Computed values

Within a learned potential, on slabs that it relaxed and DFT didn't, Eu$_2$F$_2$S (P-3m1) is found to have a ⟨γ⟩_Wulff (MLIP-relaxed slabs, not DFT-relaxed) of 0.49 J m⁻², a fractional contribution of the dominant facet family to the Wulff surface area, using MLFF-relaxed rather than DFT-relaxed slabs of 82 %, a flatness of the equilibrium crystal shape from slabs relaxed with a machine-learning potential rather than DFT of 1.1, an elongation of the equilibrium crystal shape from slabs relaxed with a machine-learned potential rather than DFT of 1 and a Wulff particle sphericity Ψ (surface slabs relaxed by a machine-learning force field, not DFT) of 0.84.